According to DFT-r2SCAN, MgZrIn2 [I4/mmm] has an E above hull of 97 meV per atom, an E_coh per atom of 3.33 eV/atom, a DOS at the Fermi level of 0.49 per eV per atom, a bare electronic specific heat coefficient γ of 4.60 mJ/(mol K²) and a ρ_calc of 6.50 g/cc.

According to DFT-r2SCAN, BiInAg6 [Pmm2, no. 25] has an E above hull of 47 meV per atom, an E_coh per atom of 2.72 eV/atom, a DOS at the Fermi level of 0.27 per eV per atom, a bare electronic specific heat coefficient γ of 5.12 mJ/(mol K²), a ρ_calc of 10.35 g/cc and a DFT+SOC formation energy of 0.029 eV/atom.

According to DFT-r2SCAN, Ca2IrPtAl4 [Amm2] has an E above hull of 19 meV per atom, an E_coh per atom of 4.77 eV/atom, a DOS at the Fermi level of 0.44 per eV per atom, a bare electronic specific heat coefficient γ of 8.24 mJ/(mol K²), a ρ_calc of 5.95 g/cc and a DFT+SOC formation energy of -0.844 eV/atom.

At the DFT-r2SCAN level, NaMgHg2F8 [C2/m] shows an E above hull of 65 meV per atom, an E_coh per atom of 3.15 eV/atom, a DOS at the Fermi level of 0.30 per eV per atom, a bare electronic specific heat coefficient γ of 8.4 mJ/(mol K²), a ρ_calc of 5.80 g/cc and a DFT+SOC formation energy of -2.250 eV/atom.

According to DFT-r2SCAN, InAgPdTi [F-43m, no. 216] has an E above hull of 50 meV per atom, an E_coh per atom of 3.84 eV/atom, a DOS at the Fermi level of 0.51 per eV per atom, a bare electronic specific heat coefficient γ of 4.76 mJ/(mol K²) and a ρ_calc of 9.16 g/cc.

At the r2SCAN+rVV10 level, CuCsAs [C2/m, no. 12] shows an E above hull of 37 meV per atom, an E_coh per atom of 3.03 eV/atom, a DOS at the Fermi level of 0.61 per eV per atom, a bare electronic specific heat coefficient γ of 4.29 mJ/(mol K²) and a ρ_calc of 4.95 g/cc.

According to DFT-r2SCAN, Co2TiMg [P4/mmm, no. 123] has an E above hull of 35 meV per atom, an E_coh per atom of 4.13 eV/atom, a DOS at the Fermi level of 0.26 per eV per atom, a bare electronic specific heat coefficient γ of 2.48 mJ/(mol K²) and a ρ_calc of 5.82 g/cc.

At the DFT-r2SCAN level, Ba2RhAgGa [P4/nmm] shows an E above hull of 76 meV per atom, an E_coh per atom of 3.47 eV/atom, a DOS at the Fermi level of 0.51 per eV per atom, a bare electronic specific heat coefficient γ of 6.00 mJ/(mol K²) and a ρ_calc of 5.69 g/cc.